Computed values

Crystal  Symmetry  Case  Theory  Result
silver cobalt fluoride AgCoF3  R-3c, rhombohedral  -  r2SCAN+U  one-dimensional r.m.s. amplitude of vibration of silver atoms at 298 K 0.137 Å; one-dimensional r.m.s. amplitude of vibration of cobalt atoms at 298 K 0.089 Å; one-dimensional r.m.s. amplitude of vibration of fluorine atoms at 298 K 0.144 Å
thulium osmium boride TmOsB2  Pnma, orthorhombic  189Os Mössbauer spectrum  r²SCAN  Os IS (vs. 189Ir source) -0.07 mm/s
strontium lead selenide SrPb2Se3  P-3m1, trigonal  -  r²SCAN  calculated minimum direct band gap 1.363 eV
LiHgBr3  C2/m  +1% biaxial strain in the (001) plane  r2SCAN+D3(BJ)  maximum distance from Li to its first-shell neighbors 2.763 Å; lattice strain perpendicular to the (001) planes -0.719 %